Computed values

| Formula | Symmetry | System | Method | Result |
|---|---|---|---|---|
| Ba$_6$Si$_5$N$_2$ | Pmmn | - | r²SCAN | states at the Fermi level 0.21 per eV per atom |
| Sc$_2$SeTe$_2$ | R$\bar{3}$m | under +2.25% shear between [1$\bar{1}$00] and [11$\bar{2}$0] | r2SCAN+rVV10 | lowest optical phonon at the zone centre (negative if imaginary) 53.12 cm⁻¹ |
| BaSrAs$_4$ | Pm | T/K = 600 | r2SCAN+rVV10 | median free path (heat carriers) 7.5 nm; median speed (heat carriers) 1.9 km/s; median lifetime (heat carriers) 3.9 ps |
| Sr$_7$Re$_4$O$_{19}$ | C2/m | - | r²SCAN | mean Bader basin volume (Sr) 15.8 Å³; mean Bader basin volume (Re) 9.2 Å³; mean Bader basin volume (O) 12.8 Å³ |